DFT results

* C6H10O3N2·H2O (space group P1): r²SCAN+rVV10 nearest-neighbour H–O distance 0.98 Å, nearest-neighbour H–N distance 1.02 Å, nearest-neighbour C–H distance 1.09 Å, nearest-neighbour C–O distance 1.24 Å
* Rb2IClF6 (space group P1): r²SCAN shifted to the HSE06 gap + SOC direct absorption edge (α = 1 μm⁻¹) 4.36 eV, calculated absorption edge offset above Eg 0.03 eV, direct absorption edge (α = 10 μm⁻¹) 4.42 eV, α_direct at λ = 589 nm 0.00 per μm, ideal PCE at 0.5 μm absorber thickness (direct transitions only) 0.0 %
* ScMgCo4B4 (space group P4/mmm): DFT-r2SCAN Im ε_inter at ħω = 0.5 eV 31, Im ε_inter at ħω = 0.75 eV 37, Im ε_inter at ħω = 1 eV 42, Im ε_inter at ħω = 1.25 eV 33, Im ε_inter at ħω = 1.5 eV 24, Im ε_inter at ħω = 2 eV 21
* K2HgZn3F12 (space group C2/m): DFT-r2SCAN absolute local spin moment on Hg including SOC 0.27 Bohr magnetons, net spin magnetisation including spin-orbit coupling 1.84 μB per formula unit
* BaH2TeO2F4 (space group Pmn21), (100) surface, ending in H over OF: DFT-r2SCAN direction-averaged surface stress (tensile positive) 0.2 N/m
* amorphous As34Sb8Te58: r²SCAN+rVV10 (remark: a learned potential made the glass; this method failed its lab check; its conductivities tend to be low) harmonic (Allen-Feldman) thermal conductivity at 100 K 0.133 W/mK, harmonic (Allen-Feldman) thermal conductivity at 150 K 0.137 W/mK, harmonic (Allen-Feldman) thermal conductivity at 200 K 0.139 W/mK, harmonic (Allen-Feldman) thermal conductivity at 250 K 0.140 W/mK, harmonic (Allen-Feldman) thermal conductivity at 400 K 0.141 W/mK, harmonic (Allen-Feldman) thermal conductivity at 500 K 0.141 W/mK
* Rb2ZnGeS4 (space group Fddd): DFT-HSE06 calculated smallest direct gap 4.03 eV, calculated electronic band gap Eg with SOC included 4.03 eV
* ScGaS2 (scandium gallium sulfide) (space group P63/mmc): r²SCAN shifted to the HSE06 gap calculated absorption edge offset above Eg 1.64 eV, direct absorption edge (α = 10 μm⁻¹) 2.98 eV, α_direct at λ = 589 nm 0.045 per μm, ideal PCE at 0.5 μm absorber thickness (direct transitions only) 3.4 %